## Zr₁₆Nb₃N₁₉ [R-3]
r²SCAN results
volume of the conventional unit cell (hexagonal axes): 2702 Å³
number of formula units Z: 6

## NiPtGeO5 [P-1]
r2SCAN+U results
volume of the conventional unit cell: 803.2 Å³
number of atoms in the cell: 80

## Ca₂Pd₄GaSi₃ [P-4m2]
r²SCAN results
volume of the conventional unit cell (10 atoms): 177.4 Å³

## PtAlIrO₆ [P-31c]
r²SCAN results
volume of the conventional unit cell (18 atoms): 178.7 Å³

## NaSrLuCl₆ [P-31c]
PBE results
volume of the conventional unit cell (18 atoms): 528.8 Å³

## ZrPt₂Zn [Fm-3m]
r²SCAN results
volume of the conventional unit cell (Z = 4): 265.0 Å³
volume per atom: 16.56 Å³

## 8H-carborundum
r²SCAN results
volume of the conventional unit cell: 165.2 Å³
number of formula units Z: 8

## TaAu₂ [P6/mmm]
PET-MAD-S 1.6 (machine-learned potential) results
volume of the conventional unit cell: 51.16 Å³
number of atoms in the cell: 3

## SrZn₂F₆ [P-31m]
PBEsol results
volume of the conventional unit cell (Z = 1): 126.9 Å³

## BeCl₂ (beryllium dichloride) [Fm-3m]
CHGNet 0.3.0+D3(BJ) (machine-learned potential) results
volume of the conventional unit cell (12 atoms): 188.5 Å³

## Cs2Rb3Br5 [C2/m]
r2SCAN+rVV10 results
volume of the conventional unit cell: 863.4 Å³
number of formula units Z: 2

## TiVC [R3m]
MACE-MPA-0 (machine-learned potential) results
volume of the conventional unit cell (hexagonal axes, Z = 3): 107.9 Å³
volume per atom: 11.98 Å³

## Mg₄Te₃S [Pm-3m]
PET-OMAD-S (machine-learned potential) results
volume of the conventional unit cell: 190.5 Å³
number of formula units Z: 1

## HfWSi₄ [Cmmm]
PBE results
volume of the conventional unit cell: 178.8 Å³
number of atoms in the cell: 12
volume per atom: 14.90 Å³

## Ca₂TiGeO₆ [P4/mmm]
PBEsol results
volume of the conventional unit cell (10 atoms): 109.3 Å³

## Ta₂C (ditantalum carbide) [P-31m]
PET-MAD-S 1.6 (machine-learned potential) results
volume of the conventional unit cell (Z = 3): 123.4 Å³